Simulation summary

According to r2SCAN+U, Ac4Cu3MnO12 [Im-3m] has a theoretical band gap of 0.00 eV. At the r²SCAN level, Mn3Sc3S8 [C2/m] shows a bulk modulus of 75 GPa. At the r2SCAN+rVV10 level, ordered Sc$_{0.875}$Al$_{0.125}$N [Cmmm, #65] shows an energy of formation of -2.12 eV per atom. At the r²SCAN level, Tl2SeO4 [Pnma] shows a rms displacement along one axis at 298 K (Tl) of 0.204 Å, a rms displacement along one axis at 298 K (Se) of 0.157 Å and a rms displacement along one axis at 298 K (O) of 0.246 Å.